At the r2SCAN+D3(BJ) level, HgS (space group C2) shows a unit-cell volume (12 atoms) of 288.8 Å³.
At the WC level, AgCo (space group #221) shows a unit cell volume (Z = 1) of 27.51 Å³ and a volume per atom of 13.76 Å³.
At the SevenNet-0 (machine-learned potential) level, In2Ni3Ge (space group #191) shows a conventional cell volume (Z = 1) of 98.93 Å³.
At the DFT (PBEsol) level, SnTi2ZrS8 (space group #12) shows a volume of the unit cell of 503.7 Å³ and a number of formula units Z of 2.
At the PET-MAD-S 1.6 (machine-learned potential) level, simple hexagonal Si shows a volume of the unit cell of 14.83 Å³, a number of atoms in the cell of 1 and a volume per atom of 14.83 Å³.
At the PBE+D3(BJ) level, CdPbTe2 (space group #160) shows a unit-cell volume (hexagonal axes) of 444.8 Å³ and a number of formula units Z of 3.
According to DFT-LDA, VPt2Se6 (space group C2/m) has a volume of the unit cell of 354.1 Å³, a number of atoms in the cell of 18 and a volume per atom of 19.67 Å³.
According to HSE06 hybrid DFT, KIF (space group #139) has a unit cell volume of 342.8 Å³, a number of formula units Z of 4 and a volume per atom of 28.57 Å³.
At the DFT (PBEsol) level, Si2CGe (space group #156) shows a unit cell volume (8 atoms) of 119.8 Å³.
According to DFT (PBE), Ga3InN4 (space group #6) has a unit cell volume of 102.2 Å³, a number of formula units Z of 1 and a volume per atom of 12.78 Å³.
According to r2SCAN meta-GGA, CsZn2BO3F2 (space group #155) has a cell volume V (hexagonal axes) of 473.9 Å³ and a number of formula units Z of 3.
At the r2SCAN+rVV10 level, ZnCaBa (space group #63) shows a conventional cell volume (Z = 4) of 457.8 Å³ and a volume per atom of 38.15 Å³.
At the r2SCAN meta-GGA level, HfY2CaSe6 (space group #74) shows a volume of the unit cell (80 atoms) of 2261 Å³.
At the PET-MAD-S 1.6 (machine-learned potential) level, PdTl2Br6 (space group Fm-3m) shows a unit cell volume of 1088 Å³, a number of atoms in the cell of 36 and a volume per atom of 30.22 Å³.
At the vdW-DF3-opt2 level, NbO2 (space group #141) shows a cell volume of 141.7 Å³ and a number of atoms in the cell of 12.
According to r2SCAN+D3(BJ), NaO2Cl (space group C2/c) has a conventional cell volume of 228.4 Å³, a number of formula units Z of 4 and a volume per atom of 14.27 Å³.
At the DFT (PBEsol) level, Pd3Co (space group #129) shows a unit-cell volume of 108.8 Å³ and a number of formula units Z of 2.
At the PBEsol+U level, V2U (space group #191) shows a cell volume V (3 atoms) of 47.43 Å³.
According to DFT-LDA, Sn2Cd2SSe3 (space group #160) has a volume of the conventional unit cell (hexagonal axes) of 554.9 Å³ and a number of formula units Z of 3.
According to DFT-LDA, B2NAs (space group #187) has a conventional cell volume of 56.72 Å³, a number of atoms in the cell of 4 and a volume per atom of 14.18 Å³.
At the r2SCAN meta-GGA level, NbTi5C5 (space group #12) shows a cell volume V of 247.9 Å³, a number of formula units Z of 2 and a volume per atom of 11.27 Å³.
At the DFT (PBE) level, SmCo4B (space group P6/mmm) shows a cell volume V (Z = 2) of 151.6 Å³ and a volume per atom of 12.63 Å³.
According to DFT (PBE), Li2CuMn3O8 (space group R-3m) (remark: doubtful) has a unit cell volume (hexagonal axes) of 421.8 Å³ and a number of atoms in the cell of 42.
According to PET-OMat-S (machine-learned potential), AgSbTe (space group #12) has a unit-cell volume (Z = 4) of 354.1 Å³ and a volume per atom of 29.51 Å³.
At the r2SCAN meta-GGA level, chalcopyrite Ga2PAs (space group I-42d) shows a volume of the unit cell (16 atoms) of 343.2 Å³.
According to r2SCAN meta-GGA, NiV2Se4 (space group C2/m) has a cell volume (Z = 2) of 263.2 Å³.
According to EAM (force field), CoPt (space group Pmma) (remark: not the ground state) has a unit cell volume (4 atoms) of 50.87 Å³ and a volume per atom of 12.72 Å³.
According to SevenNet-l3i5 (machine-learned potential), Li6OTe2 (space group Fm-3m) has a volume of the unit cell (Z = 4) of 650.4 Å³.
At the r2SCAN meta-GGA level, Ti6GeSi2 (space group #189) shows a cell volume (9 atoms) of 142.7 Å³ and a volume per atom of 15.86 Å³.
At the r2SCAN meta-GGA level, Rh3CoAs4P4 (space group #1) shows a unit cell volume (12 atoms) of 189.3 Å³.
According to HSE06 hybrid DFT, NbIrSn (space group F-43m) has a conventional cell volume (12 atoms) of 235.5 Å³.
According to DFT (PBEsol), IrKF6 (space group #166) has a unit cell volume (hexagonal axes) of 370.9 Å³ and a number of formula units Z of 3.